DFT results

Crystal  Symmetry  Functional  Density of electronic states at εF [per eV per atom]
Zr6AgZn5  Immm  DFT-r2SCAN  0.58